{"compound": "hexagonal Ta2WNbP4", "space_group": "P-6m2, No. 187", "method": "rSCAN", "N(E) within ~0.2 eV of EF [states/eV per atom]": 0.305}
{"compound": "monoclinic V3GaAl", "space_group": "C2/m, No. 12", "method": "DFT-r2SCAN", "g(EF) [per eV per atom]": 0.59}
{"compound": "monoclinic BiCdS2Br", "space_group": "C2/m, No. 12", "method": "DFT-r2SCAN", "remark": "without LO-TO splitting", "highest-frequency Γ mode without LO–TO splitting [cm⁻¹]": 303}
{"compound": "monoclinic Al2SSeTe", "space_group": "Cm, No. 8", "method": "DFT-r2SCAN", "density ρ [g cm⁻³]": 3.623, "mean nearest-neighbour distance [Å]": 2.367, "a-axis lattice constant [Å]": 12.83, "cell parameter along the b axis [Å]": 3.925, "unit cell dimension c [Å]": 5.823, "β (conventional cell) [deg]": 113.9}
{"compound": "SrY2O4", "space_group": "Cmcm", "system": "Mg on Y's site, in the growth that favours it most", "method": "r2SCAN with HSE06 band edges", "defect formation energy with EF halfway between the VBM and CBM [eV]": 0.59}
{"compound": "KAgPuTeSe2", "space_group": "P21/m", "method": "DFT-HSE06", "calculated energy gap [eV]": 0.0}
{"compound": "CoSn4", "space_group": "Ccce", "method": "DFT-r2SCAN", "density ρ [g cm⁻³]": 7.92, "formation energy with respect to competing phases [meV/atom]": 87, "cohesive energy (E_coh) [eV/atom]": 3.47, "DOS(EF) [per eV per atom]": 0.38}
{"compound": "amorphous Ge41As20Te39", "method": "r2SCAN+rVV10", "remark": "a learned potential made the glass; its conductivities tend to be high", "minimum thermal conductivity κ_min at 300 K from the Cahill model [W/m-K]": 0.33, "high-temperature k_min from the Cahill model [W/m-K]": 0.33, "speed of sound (longitudinal) [km s⁻¹]": 2.71, "transverse speed of sound [km s⁻¹]": 1.50}